## a-Sn27.5Mg8.7O63.8
r2SCAN with HSE06's shift results
remark: a learned potential made the glass
calculated Tauc optical gap: 2.59 eV
index of refraction (n) for 633 nm light: 2.003

## a-B–Al–Si–O (14.3 at.% B, 12.1 at.% Al, 11.3 at.% Si and 62.3 at.% O)
r2SCAN with HSE06's shift results
remark: a learned potential made the glass
calculated Tauc optical gap: 7.093 eV
index of refraction (n) for 633 nm light: 1.496

## a-Si–Sr–B–O–N (27.1 at.% Si, 8.3 at.% Sr, 6.3 at.% B, 30.9 at.% O and 27.4 at.% N)
r2SCAN with HSE06's shift results
remark: a learned potential made the glass
calculated Tauc optical gap: 5.087 eV
index of refraction (n) for 633 nm light: 1.729

## a-Zr–Mg–Ta–Si–O (14.9 at.% Zr, 8 at.% Mg, 7.6 at.% Ta, 4.2 at.% Si and 65.3 at.% O)
r2SCAN with HSE06's shift results
remark: a learned potential made the glass
calculated Tauc optical gap: 5.036 eV
index of refraction (n) for 633 nm light: 2.027

## amorphous Ba31Ti10Te59 oxide
r2SCAN with HSE06's shift results
remark: a learned potential made the glass
calculated Tauc optical gap: 3.912 eV
index of refraction (n) for 633 nm light: 2.001

## amorphous Si76Zr24 oxide
r2SCAN with HSE06's shift results
remark: a learned potential made the glass
calculated Tauc optical gap: 5.947 eV
index of refraction (n) for 633 nm light: 1.616

## a-Hf–Sc–O–N (20.5 at.% Hf, 16.1 at.% Sc, 59.5 at.% O and 3.8 at.% N)
r2SCAN with HSE06's shift results
remark: a learned potential made the glass
calculated Tauc optical gap: 4.526 eV
index of refraction (n) for 633 nm light: 2.135

## a-GeTeSe (atomic ratio Ge:Te:Se = 21:52:27)
r2SCAN with HSE06's shift results
remark: a learned potential made the glass; this method failed a lab check: Tauc gap, between like materials
calculated Tauc optical gap: 0.762 eV

## amorphous Hf79Al15La6 oxide
r2SCAN with HSE06's shift results
remark: a learned potential made the glass
calculated Tauc optical gap: 5.559 eV
index of refraction (n) for 633 nm light: 2.039

## a-AsSeS (atomic ratio As:Se:S = 39:21:40)
r2SCAN with HSE06's shift results
remark: a learned potential made the glass; this method failed a lab check: Tauc gap, between like materials
calculated Tauc optical gap: 1.953 eV

## a-Nb–Si–Ti–O (13.7 at.% Nb, 10.6 at.% Si, 6.8 at.% Ti and 68.9 at.% O)
r2SCAN with HSE06's shift results
remark: a learned potential made the glass
calculated Tauc optical gap: 4.295 eV
index of refraction (n) for 633 nm light: 1.954

## a-Si–Al–Ti–O (23.5 at.% Si, 7.6 at.% Al, 3.5 at.% Ti and 65.4 at.% O)
r2SCAN with HSE06's shift results
remark: a learned potential made the glass
calculated Tauc optical gap: 4.913 eV
index of refraction (n) for 633 nm light: 1.549

## a-GeAsSe (atomic ratio Ge:As:Se = 29:38:33)
r2SCAN with HSE06's shift results
remark: a learned potential made the glass; this method failed a lab check: Tauc gap, between like materials
calculated Tauc optical gap: 0.910 eV

## a-GeAsTeS (atomic ratio Ge:As:Te:S = 17:48:5:30)
r2SCAN with HSE06's shift results
remark: a learned potential made the glass; this method failed a lab check: Tauc gap, between like materials
calculated Tauc optical gap: 1.176 eV

## a-GaGeTeSe (atomic ratio Ga:Ge:Te:Se = 20:34:30:16)
r2SCAN with HSE06's shift results
remark: a learned potential made the glass; this method failed a lab check: Tauc gap, between like materials
calculated Tauc optical gap: 0.839 eV

## a-Hf–Zr–Y–O (20.3 at.% Hf, 7.2 at.% Zr, 6.9 at.% Y and 65.5 at.% O)
r2SCAN with HSE06's shift results
remark: a learned potential made the glass
calculated Tauc optical gap: 5.337 eV
index of refraction (n) for 633 nm light: 2.093